Simulation summary

Hg2GeSe4 (space group C2) / PET-OMat-S (machine-learned potential) / cell volume V 396.8 Å³ / number of formula units Z 2
monoclinic Al2Si8C9O (space group Cm) / r2SCAN+rVV10 / cell volume V (40 atoms) 419.2 Å³ / volume per atom 10.48 Å³
monoclinic Mg2TiGeO6 (space group C2/m) / SCAN+rVV10 / cell volume V (20 atoms) 186.3 Å³ / volume per atom 9.316 Å³
tetragonal AgCu2PTe4 (space group I-42m) / PET-MAD-S 1.6 (machine-learned potential) / cell volume V 432.4 Å³ / number of atoms in the cell 16
orthorhombic Cs2InP (space group Amm2) / DFT-r2SCAN / cell volume V (Z = 2) 336.8 Å³ / volume per atom 42.10 Å³
triclinic ZnCu2Al2Se6 (space group P1) / PET-OMat-S (machine-learned potential) / cell volume V (Z = 1) 257.9 Å³
orthorhombic PtNiSi2 (space group Pmn2_1) / DFT-PBEsol / cell volume V 107.5 Å³ / number of formula units Z 2 / volume per atom 13.44 Å³
monoclinic Cd2Br3Cl (space group Pm) / r2SCAN+rVV10 / cell volume V 167.2 Å³ / number of formula units Z 1
tetragonal KLaZr2Se6 (space group P4/mmm) / PET-OMat-S (machine-learned potential) / cell volume V (Z = 1) 287.2 Å³
orthorhombic FeCu3F7 (space group Cmmm) / DFT-r2SCAN / cell volume V (Z = 2) 259.0 Å³
hexagonal Y3Sc3PtSi2 (space group P-62m) / DFT-r2SCAN / cell volume V (9 atoms) 205.0 Å³
tetragonal NiCu (space group I4_1/amd) / BLYP / cell volume V 94.19 Å³ / number of atoms in the cell 8 / volume per atom 11.77 Å³
Li2MgGeO4 (space group C2/m) / SevenNet-0 (machine-learned potential) / cell volume V (16 atoms) 146.2 Å³ / volume per atom 9.140 Å³
CoSCl (space group C2/m) / r2SCAN+rVV10 / cell volume V 210.1 Å³ / number of formula units Z 4
orthorhombic MgZnBeO3 (space group Cmc2_1) / DFT-r2SCAN / cell volume V 1253 Å³ / number of atoms in the cell 144 / volume per atom 8.700 Å³
hexagonal CuAl (space group P-6m2) / DFT-r2SCAN / cell volume V (2 atoms) 26.54 Å³ / volume per atom 13.27 Å³
Ti2TaNbO8 (space group Immm) / DFT-PBE / cell volume V 273.9 Å³ / number of formula units Z 2 / volume per atom 11.41 Å³
monoclinic TiVO4 (space group P2_1/c) / DFT-PBE / cell volume V 124.1 Å³ / number of formula units Z 2
rhombohedral BaMgZn2 (space group R3m) / DFT-PBEsol / cell volume V (hexagonal axes, Z = 3) 317.2 Å³
rock-salt cadmium sulphide (space group Fm-3m) / MACE-MPA-0+D3(BJ) (machine-learned potential) / cell volume V 160.4 Å³ / number of formula units Z 4 / volume per atom 20.05 Å³
GaAl2Sb3 (space group P3m1) / PET-MAD-S 1.6 (machine-learned potential) / cell volume V (Z = 1) 176.0 Å³
rhombohedral Zn2Ni3O8 (space group R-3m) / r2SCAN+U / cell volume V (hexagonal axes) 385.3 Å³ / number of formula units Z 3
rhombohedral In4BN4Sb (space group R3m) / r2SCAN+rVV10 / cell volume V (hexagonal axes, Z = 3) 493.3 Å³ / volume per atom 16.44 Å³
trigonal CuZrN2 (space group P3m1) / DFT-HSE06 / cell volume V 47.81 Å³ / number of formula units Z 1 / volume per atom 11.95 Å³